TaTiW2 (P2/m) by SevenNet-0 (machine-learned potential) → E_form -0.18 eV atom⁻¹